K2MnW3O12 (R-3m) / r2SCAN with spin–orbit coupling / Mn orbital magnetic moment (spin quantization axis along c): -0.016 μ_B
CaVAs2O8 (C2/m) / r2SCAN / net spin moment: 0.08 μ_B/atom
ZnBeTe2 (P-4m2), holes / HSE06 with spin–orbit coupling / peak relaxation-time-normalized power factor at room temperature: 5.2 ×10¹⁰ W/(m K² s) / peak relaxation-time-normalized power factor at 600 K: 17 ×10¹⁰ W/(m K² s) / peak relaxation-time-normalized power factor at 900 K: 32 ×10¹⁰ W/(m K² s)
orthorhombic FeB$_{4}$ (101) (Pnnm) / r2SCAN / work function Φ: 4.83 eV
SiAsS (P-1) / GW (G₀W₀@r2SCAN) / theoretical E$_{g}$ (direct): 2.88 eV / VBM quasiparticle weight Z: 0.78 / Z(CBM): 0.79 / theoretical energy gap including spin-orbit interaction: 2.32 eV / theoretical SOC-corrected minimum direct gap: 2.88 eV
wolframite-type MgWO4 (P2/c), (011) surface, ending in O over Mg / r2SCAN / theoretical band gap at the surface: 3.80 eV
orthorhombic Te$_{2}$SO$_{7}$ (Pmn2$_{1}$), v$_\text{O}$ center, position 2a, x/a = 0, y/b = 0.06, z/c = 0.09 / HSE06 (remark: The perfect crystal gains by a distortion that a defect or a carrier set off in another calculation, so it is probably unstable at 0 K, and these numbers are for the undistorted form) / charge-state transition level (2+/0) referenced to the VBM: 1.88 eV / charge-state transition level (2+/0) under the CBM: 2.57 eV
trigonal Ba$_{2}$CoTeO$_{6}$ (P$\bar{3}$m1) / r2SCAN / theoretical density: 6.66 g/cm^3 / cohesive energy per atom: 4.93 eV/atom
Hf (0001)/rhombohedral LaAlO$_{3}$ (0001) stack / r2SCAN+rVV10 (remark: this method failed a lab check: work of separation) / interfacial work of separation: 2.23 J/m²
Al$_{0.6}$Zn$_{0.4}$O$_{0.95}$N$_{0.24}$/GaN stack / r2SCAN with hybrid band edges (remark: a learned potential made the glass; this method failed a lab check: barrier for electrons) / electron barrier height: 0.943 eV
Y2FeRuSi2 (P-4m2) / r2SCAN (remark: metallic, and in good metals electrons carry most of the heat) / Pugh's ductility index (B/G): 1.88 / P-wave velocity V$_{P}$: 5.50 km s⁻¹ / transverse elastic wave velocity v$_{t}$: 3.07 km s⁻¹ / average elastic wave velocity v$_{m}$: 3.42 km s⁻¹ / Debye temperature: 384 K / amorphous limit of the lattice thermal conductivity: 0.92 W m⁻¹ K⁻¹
orthorhombic CdZnCo$_{2}$F$_{8}$ (Cmmm), calculated at 300 K / r2SCAN+U / lattice thermal conductivity κ$_{L}$: 4.1 W m⁻¹ K⁻¹ / lattice thermal conductivity without isotope scattering: 4.1 W m⁻¹ K⁻¹ / lattice thermal conductivity at a grain size of 100 nm: 3.5 W m⁻¹ K⁻¹ / lattice contribution to the thermal diffusivity: 1.4 mm²/s / constant-volume heat capacity: 2.88 MJ/(m³ K) / heat-capacity-weighted anharmonic phonon linewidth as a percentage of frequency: 4.7
Cd3Zn3S4Se2 (P3m1) / r2SCAN / lowest zone-center optical phonon frequency (negative if imaginary): 27.33 cm^-1
tetragonal UNi$_{2}$Ge$_{2}$ (I4/mmm) / r2SCAN / DOS at the Fermi level: 0.54 per eV per atom
Mg2Cd3SeS4 (Cm) / PBEsol / mean clamped-ion dielectric constant: 5.455 / n$_{∞}$ (orientational average): 2.336
orthorhombic KAuThSe$_{3}$ (Cmcm) / r2SCAN+rVV10 / VB1–VB2 splitting: 0.18 eV